orthorhombic Cu2Au (Cmcm), (010) surface / r2SCAN / adsorption energy of whole H2O in r2SCAN: -0.32 eV